DFT results

We ran r2SCAN on La2Cu2Zn in C2/c and found that its product of resistivity and electron mean free path along the least favourable axis is 23.9 ×10⁻¹⁶ Ω m². When La4RhIrAu2 in P2/m is calculated with r2SCAN, the elastic modulus c46 is 10.8 GPa. When rhombohedral ZnB9N in R-3m, no. 166 is calculated with r2SCAN, the elastic modulus c11 is 460 GPa, the elastic modulus c12 is 104 GPa, the elastic modulus c13 is 118 GPa, the elastic modulus c33 is 365 GPa, the elastic modulus c44 is 170 GPa and the elastic modulus c14 is -31.2 GPa. Measurements on KF (Fm-3m) find a shear modulus of 16.4 GPa, a Young's modulus of 41 GPa, a Poisson's ratio of 0.275 (rock salt, 295 K, Hill average of single-crystal constants, ultrasonic pulse), a density of 2.48 g/cm³ (cubic, 298 K) and a bulk modulus of 30.22 GPa (rocksalt, 298 K, isothermal, from compiled elastic constants). We ran r2SCAN on KF in Fm-3m and found that its shear modulus μ is 18.2 GPa, its elastic modulus is 46.5 GPa, its Poisson ratio is 0.28, its crystallographic density D_x is 2.57 g/cm3, its inverse volume compressibility is 35.4 GPa and its A_U is 1.1.